Computed values

Q: What does r2SCAN give for Li3Ce3InS8 [#166]?
A: The distance to the convex hull is 72 meV atom⁻¹, the cohesive energy of the solid is 4.61 eV atom⁻¹, the DOS at EF is 0.98 per eV per atom, the unrenormalized Sommerfeld coefficient γ0 is 34.6 mJ/(mol K²) and the mass per unit volume is 3.95 g/cm^3.

Q: What does r2SCAN give for La4FeRu3As4O4 [P-42m]?
A: The distance to the convex hull is 29 meV atom⁻¹, the cohesive energy of the solid is 5.93 eV atom⁻¹, the DOS at EF is 0.16 per eV per atom, the unrenormalized Sommerfeld coefficient γ0 is 6.1 mJ/(mol K²) and the mass per unit volume is 7.31 g/cm^3.

Q: What does r2SCAN+rVV10 give for amorphous Ti-doped Al2O3 (23 cation % Ti) (remark: a learned potential made the glass)?
A: The phonon entropy Sph (T = 300 K) is 1.67 k_B per atom and the ZPVE is 87.1 meV atom⁻¹.

Q: What does r2SCAN+rVV10 give for ZnN4H8Cl2 [#12]?
A: The constant-volume heat capacity at 50 K is 39 J/(mol K), the constant-volume heat capacity at 100 K is 87 J/(mol K), the constant-volume heat capacity at 200 K is 140 J/(mol K), the constant-volume heat capacity at 298 K is 170 J/(mol K), the constant-volume heat capacity at 600 K is 237 J/(mol K) and the constant-volume heat capacity at 1000 K is 286 J/(mol K).

Q: What does PBEsol+DMFT give for a (0001) slab of Pd3Te2 [#155] (film 7.9 angstroms in thickness)?
A: The Sommerfeld coefficient γ is 10.680 mJ/(mol K²).

Task: estimate the r2SCAN+rVV10 result for C4H6ClLiN2 [#29].
Answer: S_vib(50 K) 38 J/(mol K), S_vib(100 K) 97 J/(mol K), S_vib(200 K) 183 J/(mol K), S_vib(298 K) 248 J/(mol K), S_vib(600 K) 391 J/(mol K) and S_vib(1000 K) 521 J/(mol K)

Task: estimate the r2SCAN result for TiMo [#65].
Answer: distance to the convex hull 72 meV atom⁻¹, cohesive energy of the solid 5.20 eV atom⁻¹, DOS at EF 1.13 per eV per atom, unrenormalized Sommerfeld coefficient γ0 5.34 mJ/(mol K²) and mass per unit volume 7.43 g/cm^3

Task: estimate the r2SCAN result for Ba3Rh2O9 [#167].
Answer: constant-volume heat capacity at 50 K 67 J/(mol K), constant-volume heat capacity at 100 K 140 J/(mol K), constant-volume heat capacity at 200 K 234 J/(mol K), constant-volume heat capacity at 298 K 281 J/(mol K), constant-volume heat capacity at 600 K 328 J/(mol K) and constant-volume heat capacity at 1000 K 342 J/(mol K)

Task: estimate the r2SCAN result for La2RhAl3 [#166].
Answer: distance to the convex hull 54 meV atom⁻¹, cohesive energy of the solid 4.67 eV atom⁻¹, DOS at EF 0.49 per eV per atom, unrenormalized Sommerfeld coefficient γ0 6.96 mJ/(mol K²) and mass per unit volume 6.12 g/cm^3

Q: What does r2SCAN give for Mn6Ge5 [#12]?
A: The distance to the convex hull is 64 meV atom⁻¹, the cohesive energy of the solid is 3.63 eV atom⁻¹, the DOS at EF is 0.45 per eV per atom, the unrenormalized Sommerfeld coefficient γ0 is 11.7 mJ/(mol K²) and the mass per unit volume is 7.02 g/cm^3.

Task: estimate the r2SCAN result for NiAs-type BeTe [P63/mmc].
Answer: distance to the convex hull 568 meV atom⁻¹, cohesive energy of the solid 2.93 eV atom⁻¹, DOS at EF 0.11 per eV per atom, unrenormalized Sommerfeld coefficient γ0 0.54 mJ/(mol K²), mass per unit volume 5.84 g/cm^3 and formation energy with SOC 0.110 eV atom⁻¹
Measurements on BeTe (F-43m) find a cohesive energy of 661 kJ/mol, or 3.43 eV per atom (heats of formation) and a density of 5.09 g/cm³.

Task: estimate the r2SCAN, harmonic, at constant volume result for Ti3Ta2C4 [#164].
Answer: harmonic heat capacity CV at 298 K (r2SCAN) 161.1 J/(mol K)